Computed values

monoclinic Y₆AsP₃S₂ (C2/m) was studied in r2SCAN, where its electric field gradient V_zz at As equals 1.52 ×10²¹ V/m², its η of the EFG at As equals 0.09, its As quadrupolar coupling constant C_Q (absolute value) equals 11.5 MHz, its highest zero-field quadrupole resonance frequency of the As nuclei equals 5.73 MHz, its electric field gradient V_zz at S equals 0.49 ×10²¹ V/m² and its η of the EFG at S equals 0.40.